Computed values

Q: What does DFT (PBEsol) give for ordered Sn₀.₂₅Si₀.₇₅ (P-3m1)?
A: The volume of the conventional unit cell is 186.1 Å³, the number of atoms in the cell is 8 and the volume per atom is 23.26 Å³.

Q: What does BLYP give for holmium manganite (P6₃cm)?
A: The volume of the conventional unit cell (30 atoms) is 384.6 Å³.

Task: estimate the DFT (r2SCAN) result for TaMoCN (P31m).
Answer: conventional cell volume (Z = 3) 135.1 Å³ and volume per atom 11.26 Å³

Q: What does PET-OMAD-S (machine-learned potential) give for Zr₂HfCu₆As₆ (P-31m)?
A: The cell volume V is 249.8 Å³ and the number of atoms in the cell is 15.

Q: What does CHGNet 0.3.0 (machine-learned potential) give for ordered Hf₀.₅Zr₀.₅O₂ (P-4m2)?
A: The volume of the conventional unit cell (6 atoms) is 69.08 Å³.

Task: estimate the DFT (r2SCAN) result for BaLaZrTiN5 (I4/mmm).
Answer: unit cell volume 549.8 Å³ and number of atoms in the cell 36

Q: What does hybrid DFT (HSE06) give for NiTl₂Cl₅ (I4mm)?
A: The unit cell volume is 476.8 Å³, the number of atoms in the cell is 16 and the volume per atom is 29.80 Å³.

Task: estimate the PET-OMat-S (machine-learned potential) result for AlFeBi₂O₆ (Fm-3m).
Answer: cell volume (40 atoms) 440.6 Å³

Task: estimate the DFT (r2SCAN) result for IrRuSe₄ (Pnma).
Answer: conventional cell volume 917.3 Å³, number of atoms in the cell 48 and volume per atom 19.11 Å³

Q: What does r²SCAN+rVV10 give for RbGeVSe₃ (P2₁/m)?
A: The cell volume V is 313.6 Å³ and the number of atoms in the cell is 12.

Q: What does PET-MAD-S 1.6 (machine-learned potential) give for ordered Sn₀.₅Si₀.₁₂₅Ge₀.₃₇₅ (Pmm2)?
A: The unit-cell volume (8 atoms) is 227.3 Å³.

Q: What does DFT (PBEsol) give for wurtzite aluminum nitride (P6₃mc)?
A: The unit cell volume (Z = 2) is 41.90 Å³.

Task: estimate the SOGGA result for HfCu₂Ba₂SeS₄ (C2/m).
Answer: cell volume V 433.3 Å³ and number of formula units Z 2

Task: estimate the r²SCAN+D3(BJ) result for TaZrHfTeSe₅ (Cm).
Answer: unit cell volume 453.7 Å³ and number of atoms in the cell 18

Task: estimate the DFT (r2SCAN) result for GeSi5 (P2/m).
Answer: cell volume (Z = 2) 246.0 Å³

Task: estimate the PET-OMAD-S (machine-learned potential) result for Cd₄SeTe₃ (P-4m2).
Answer: unit cell volume 261.1 Å³ and number of formula units Z 1

Task: estimate the DFT (r2SCAN) result for Pd₂Zr₃LiN (Fd-3m).
Answer: unit-cell volume 1770 Å³, number of atoms in the cell 112 and volume per atom 15.80 Å³

Q: What does DFT (r2SCAN) give for CuZn2InSe4 (I-42m)?
A: The unit cell volume (16 atoms) is 378.1 Å³.

Task: estimate the r²SCAN+rVV10 result for C₇H₅N₃O₆ (P-1).
Answer: unit cell volume 417.9 Å³, number of atoms in the cell 42 and volume per atom 9.950 Å³

Task: estimate the DFT (PBEsol) result for ZnAgPdDy (F-43m).
Answer: cell volume V 288.0 Å³ and number of formula units Z 4

Task: estimate the DFT (r2SCAN) result for rubidium (Im-3m).
Answer: unit cell volume (2 atoms) 189.8 Å³ and volume per atom 94.88 Å³

Task: estimate the DFT (PBEsol) result for CoZrSi (Pnma).
Answer: unit cell volume 172.5 Å³, number of atoms in the cell 12 and volume per atom 14.37 Å³

Q: What does MACE-MPA-0+D3(BJ) (machine-learned potential) give for MoWSeS₃ (P3m1)?
A: The unit cell volume is 110.4 Å³ and the number of formula units Z is 1.

Task: estimate the MACE-MPA-0 (machine-learned potential) result for Al₂Cr₂V₃ (R-3m).
Answer: cell volume (hexagonal axes) 283.1 Å³, number of formula units Z 3 and volume per atom 13.48 Å³

Q: What does DFT (PBE) give for anti-K2NiF4-type Ba₄Sb₂O?
A: The volume of the conventional unit cell is 514.5 Å³ and the number of atoms in the cell is 14.

Task: estimate the PET-OMat-S (machine-learned potential) result for OsAsSe (P21/c).
Answer: unit cell volume 218.9 Å³ and number of formula units Z 4

Q: What does r²SCAN+D4 give for PICl₆ (P-42₁m)?
A: The unit-cell volume is 490.1 Å³, the number of formula units Z is 2 and the volume per atom is 30.63 Å³.

Q: What does DFT (r2SCAN) give for hafnium oxide (P4₂/nmc)?
A: The cell volume (6 atoms) is 66.54 Å³ and the volume per atom is 11.09 Å³.

Q: What does DFT (r2SCAN) give for In₂PAs (P-4m2)?
A: The unit cell volume is 108.3 Å³, the number of formula units Z is 1 and the volume per atom is 27.09 Å³.

Q: What does PET-MAD-S 1.6 (machine-learned potential) give for zinc silicon nitride (R3m)?
A: The unit cell volume (hexagonal axes) is 125.2 Å³ and the number of atoms in the cell is 12.

Task: estimate the hybrid DFT (HSE06) result for TmAgW2O8 (P2/c).
Answer: unit-cell volume (24 atoms) 306.5 Å³

Q: What does r²SCAN+U give for CoRbCsO₃ (Ama2)?
A: The volume of the unit cell (24 atoms) is 506.4 Å³.